With r2SCAN, against HSE06's band edges, we obtain for O in an interstitial position in orthorhombic yttrium trifluoride a defect's donor level, below the conduction-band bottom of 8.00 eV, a defect's acceptor level, above the valence-band top of 4.45 eV and a defect's deepest level, from the nearer band edge of 4.59 eV.
With r2SCAN, against HSE06's band edges, we obtain for Ir replacing Ge in pyrite-type GeN2 (Pa-3) a defect's donor level, below the conduction-band bottom of 3.53 eV, a defect's acceptor level, above the valence-band top of 0.96 eV and a defect's deepest level, from the nearer band edge of 0.96 eV.